Calculated properties

* Y2Ni3Ga4Al in P-4m2: r2SCAN volume of the conventional unit cell 165.6 Å³, number of atoms in the cell 10
* NbO5Ta in P4/nmm: r2SCAN volume of the conventional unit cell (Z = 2) 198.0 Å³
* RhRu11 in Amm2: r2SCAN volume of the conventional unit cell 324.1 Å³, number of formula units Z 2
* CuNiO5S in C2/m: r2SCAN+U cell volume V (Z = 4) 384.6 Å³, volume per atom 12.02 Å³
* Ir4La3Zn4 in I-43m: PBE unit cell volume (Z = 2) 466.8 Å³, volume per atom 21.22 Å³
* Cu5Pt4Rh in C2/m: BEEF-vdW unit-cell volume 281.5 Å³, number of atoms in the cell 20
* NdO3Ru in Pnma: r2SCAN cell volume V (20 atoms) 244.2 Å³, volume per atom 12.21 Å³
* NbSn3Te5 in P1: r2SCAN+rVV10 unit cell volume 1121 Å³, number of atoms in the cell 36
* P2Sb2Ti in Amm2: rMS-RPBEl unit-cell volume (10 atoms) 216.4 Å³, volume per atom 21.64 Å³
* zinc selenide (ZnSe) in P6222: PBEsol cell volume V (Z = 3) 120.8 Å³
* C4HN5 in P21/c: r2SCAN+rVV10 unit-cell volume 482.4 Å³, number of atoms in the cell 40
* Sr3TaAs3O in Pnma: r2SCAN+rVV10 cell volume (Z = 4) 883.5 Å³, volume per atom 27.61 Å³
* Ga3NP2 in P3m1: SevenNet-0 (machine-learned potential) unit cell volume 108.7 Å³, number of atoms in the cell 6
* O36WY17Zr6 in P1: r2SCAN cell volume V (60 atoms) 866.4 Å³
* CdCl6InTi in P312: PBEsol unit cell volume 245.4 Å³, number of atoms in the cell 9
* Ga2InZr in I-4m2: r2SCAN unit cell volume 151.3 Å³, number of formula units Z 2